Calculated properties

At the r2SCAN meta-GGA level, Ba2SrCaPt (#123) shows a reflectance (450 nm) of 28 %, a reflectance (550 nm) of 58 %, a reflectance (633 nm) of 59 % and a reflectance (650 nm) of 58 %. At the r2SCAN meta-GGA level, Ta10Ge7 (#162) shows a reflectance (450 nm) of 48 %, a reflectance (550 nm) of 53 %, a reflectance (633 nm) of 57 % and a reflectance (650 nm) of 57 %. According to r2SCAN meta-GGA, BaMgZnAl2 (#44) has a reflectance (450 nm) of 55 %, a reflectance (550 nm) of 58 %, a reflectance (633 nm) of 58 % and a reflectance (650 nm) of 58 %. According to r2SCAN meta-GGA, NiPt5Zn6 (#10) has a reflectance (450 nm) of 52 %, a reflectance (550 nm) of 57 %, a reflectance (633 nm) of 59 % and a reflectance (650 nm) of 60 %. According to r2SCAN meta-GGA, Zr3NiIr2Ga3 (#189) has a reflectance (450 nm) of 51 %, a reflectance (550 nm) of 48 %, a reflectance (633 nm) of 54 % and a reflectance (650 nm) of 54 %. At the r2SCAN meta-GGA level, Sr3Ag4Zn4 (#71) shows a reflectance (450 nm) of 71 %, a reflectance (550 nm) of 74 %, a reflectance (633 nm) of 76 % and a reflectance (650 nm) of 76 %. At the r2SCAN meta-GGA level, NiAuBi3 (C2/m) shows a reflectance (450 nm) of 60 %, a reflectance (550 nm) of 62 %, a reflectance (633 nm) of 62 % and a reflectance (650 nm) of 63 %. According to r2SCAN meta-GGA, Sr2Pd6BAs (#166) has a reflectance (450 nm) of 40 %, a reflectance (550 nm) of 51 %, a reflectance (633 nm) of 50 % and a reflectance (650 nm) of 49 %. At the r2SCAN meta-GGA level, Cu2AgAu2Zn2 (#12) shows a reflectance (450 nm) of 54 %, a reflectance (550 nm) of 75 %, a reflectance (633 nm) of 87 % and a reflectance (650 nm) of 88 %. At the r2SCAN meta-GGA level, Pd8Zn2As (#71) shows a reflectance (450 nm) of 54 %, a reflectance (550 nm) of 60 %, a reflectance (633 nm) of 62 % and a reflectance (650 nm) of 62 %. At the r2SCAN meta-GGA level, Ca2Ir3Al9 (#63) shows a reflectance (450 nm) of 45 %, a reflectance (550 nm) of 33 %, a reflectance (633 nm) of 37 % and a reflectance (650 nm) of 41 %. At the r2SCAN meta-GGA level, Ti5Ru4Ag (#123) shows a reflectance (450 nm) of 59 %, a reflectance (550 nm) of 57 %, a reflectance (633 nm) of 55 % and a reflectance (650 nm) of 54 %. According to r2SCAN meta-GGA, Ti6Nb2Mo (#164) has a reflectance (450 nm) of 49 %, a reflectance (550 nm) of 49 %, a reflectance (633 nm) of 54 % and a reflectance (650 nm) of 55 %. At the r2SCAN meta-GGA level, CuAu4Si (#123) shows a reflectance (450 nm) of 61 %, a reflectance (550 nm) of 72 %, a reflectance (633 nm) of 81 % and a reflectance (650 nm) of 82 %. At the r2SCAN meta-GGA level, Au2GaSn8 (#12) shows a reflectance (450 nm) of 74 %, a reflectance (550 nm) of 78 %, a reflectance (633 nm) of 81 % and a reflectance (650 nm) of 81 %. At the r2SCAN meta-GGA level, PtAg3Au4 (#71) shows a reflectance (450 nm) of 56 %, a reflectance (550 nm) of 66 %, a reflectance (633 nm) of 72 % and a reflectance (650 nm) of 73 %.